DFT results

Q: What does r²SCAN give for Sc2NiZn3 (R-3m)?
A: The distance to the convex hull is 37 meV per atom, the atomization energy per atom is 3.26 eV/atom, the Fermi-level density of states is 0.62 per eV per atom, the band-structure Sommerfeld coefficient γ_band is 8.70 mJ/(mol K²) and the D_calc is 6.09 g/cm³.

Q: What does r²SCAN give for Fe6RhIr (P4/mmm, No. 123)?
A: The distance to the convex hull is 13 meV per atom, the atomization energy per atom is 5.22 eV/atom, the Fermi-level density of states is 0.29 per eV per atom, the band-structure Sommerfeld coefficient γ_band is 5.44 mJ/(mol K²), the D_calc is 10.33 g/cm³ and the ΔEf with SOC is -0.150 eV/atom.

Task: estimate the r²SCAN result for SrRuGe3 (P63/mmc, No. 194).
Answer: distance to the convex hull 59 meV per atom, atomization energy per atom 4.37 eV/atom, Fermi-level density of states 0.17 per eV per atom, band-structure Sommerfeld coefficient γ_band 1.95 mJ/(mol K²) and D_calc 6.96 g/cm³

Q: What does r²SCAN give for Ti3Ir2Au3 (P-62m)?
A: The distance to the convex hull is 24 meV per atom, the atomization energy per atom is 5.48 eV/atom, the Fermi-level density of states is 0.64 per eV per atom, the band-structure Sommerfeld coefficient γ_band is 12.08 mJ/(mol K²), the D_calc is 14.25 g/cm³ and the ΔEf with SOC is -0.671 eV/atom.

Q: What does r²SCAN give for L12 Cu3Al?
A: The distance to the convex hull is 11 meV per atom, the atomization energy per atom is 4.01 eV/atom, the Fermi-level density of states is 0.28 per eV per atom, the band-structure Sommerfeld coefficient γ_band is 2.68 mJ/(mol K²) and the D_calc is 7.48 g/cm³.

Q: What does r²SCAN give for SmMg2Cu9 (P63/mmc, No. 194)?
A: The distance to the convex hull is 0.0 meV per atom, the Fermi-level density of states is 0.37 per eV per atom, the band-structure Sommerfeld coefficient γ_band is 10.3 mJ/(mol K²) and the D_calc is 7.42 g/cm³.

Q: What does r²SCAN give for NaCuPaSe4 (P21/m)?
A: The distance to the convex hull is 21 meV per atom, the atomization energy per atom is 4.20 eV/atom, the Fermi-level density of states is 0.12 per eV per atom, the band-structure Sommerfeld coefficient γ_band is 2.03 mJ/(mol K²), the D_calc is 6.22 g/cm³ and the ΔEf with SOC is -1.148 eV/atom.

Task: estimate the r²SCAN result for SrAu6Zn6 (Immm, No. 71).
Answer: distance to the convex hull 30 meV per atom, atomization energy per atom 2.74 eV/atom, Fermi-level density of states 0.27 per eV per atom, band-structure Sommerfeld coefficient γ_band 8.3 mJ/(mol K²), D_calc 12.41 g/cm³ and ΔEf with SOC -0.349 eV/atom

Task: estimate the r²SCAN result for VRh6Sb (P4/mmm, No. 123).
Answer: distance to the convex hull 0.0 meV per atom, atomization energy per atom 5.34 eV/atom, Fermi-level density of states 0.55 per eV per atom, band-structure Sommerfeld coefficient γ_band 10.40 mJ/(mol K²), D_calc 11.49 g/cm³ and ΔEf with SOC -0.352 eV/atom

Task: estimate the r²SCAN result for YPt5 (Cmmm, No. 65).
Answer: distance to the convex hull 65 meV per atom, atomization energy per atom 6.10 eV/atom, Fermi-level density of states 0.96 per eV per atom, band-structure Sommerfeld coefficient γ_band 13.56 mJ/(mol K²), D_calc 17.72 g/cm³ and ΔEf with SOC -0.640 eV/atom

Task: estimate the r²SCAN result for CaLa2Pd4Ga2 (C2/m, No. 12).
Answer: distance to the convex hull 51 meV per atom, atomization energy per atom 4.37 eV/atom, Fermi-level density of states 0.61 per eV per atom, band-structure Sommerfeld coefficient γ_band 12.87 mJ/(mol K²) and D_calc 7.41 g/cm³

Task: estimate the r²SCAN result for MnFeRh6 (P4/mmm, No. 123).
Answer: distance to the convex hull 20 meV per atom, atomization energy per atom 5.24 eV/atom, Fermi-level density of states 0.88 per eV per atom, band-structure Sommerfeld coefficient γ_band 16.48 mJ/(mol K²) and D_calc 11.12 g/cm³